Ta₂Si₄O₁₃ (P321, No. 150); r²SCAN; density: 3.67 g/cm³; cohesive energy: 6.72 eV/atom
Ga₃RhY₂ (Cm, No. 8); r²SCAN; absorption of a small sphere in water (400 to 700 nm): 17 μm²/μm³; absorption of a small sphere in water (700 to 1350 nm): 5.3 μm²/μm³